DFT results

When SnSb4O12 (space group I4/mmm) is calculated with r2SCAN shifted to the HSE06 gap, the static refractive index n(0) is 1.96, the electronic contribution to the dielectric constant is 3.86, the index of refraction at 589 nm is 2.03, the birefringence in the long-wavelength limit is 0.039, the birefringence Δn at 589 nm is 0.035 and the energy at which direct absorption first reaches 1 per micrometre is 3.02 eV. When CrZrSnO6 (space group P42nm) is calculated with r2SCAN+U shifted to the HSE06 gap, the static refractive index n(0) is 2.27, the electronic contribution to the dielectric constant is 5.16, the index of refraction at 589 nm is 2.49, the birefringence in the long-wavelength limit is 0.004, the birefringence Δn at 589 nm is 0.052 and the energy at which direct absorption first reaches 1 per micrometre is 2.34 eV. We ran r2SCAN+rVV10 shifted to the HSE06 gap on C14H10ClN3Pd (space group C2/c) and found that its static refractive index n(0) is 2.05, its electronic contribution to the dielectric constant is 4.19, its index of refraction at 589 nm is 2.23, its birefringence in the long-wavelength limit is 0.734, its birefringence Δn at 589 nm is 1.030 and its energy at which direct absorption first reaches 1 per micrometre is 2.68 eV. When C18H36F6N4NiO6S4 (space group P-1) is calculated with r2SCAN+rVV10 shifted to the HSE06 gap, the static refractive index n(0) is 1.61, the electronic contribution to the dielectric constant is 2.59, the index of refraction at 589 nm is 1.63, the birefringence in the long-wavelength limit is 0.045, the birefringence Δn at 589 nm is 0.048 and the Abbe number (ν_d) is 55.